Computed values

[HSE06] copper(I) hexafluoroantimonate in R3̄: calculated band gap = 0.00 eV
[HSE06] Fr3K(SeO3)2 in P-3m1: calculated least direct gap = 5.43 eV, calculated band gap with spin-orbit coupling = 5.36 eV, calculated least direct gap with spin-orbit coupling = 5.40 eV
[r2SCAN+rVV10 with HSE06 band edges] C2/m BaBiO3(111) on P-4m2 InGaSb2(112) [zincblende (110)]: valence offset (film less substrate) = -1.01 eV, conduction offset (film less substrate) = -0.54 eV
[r²SCAN] SrMnOSe in P21/m: quadrupole coupling size (Mn) = 63.2 MHz, highest NQR line (Mn) = 18.9 MHz, field gradient Vzz (O) = 2.26 ×10²¹ V/m², field gradient's asymmetry (O) = 0.07, quadrupole coupling size (O) = 1.40 MHz, highest NQR line (O) = 0.420 MHz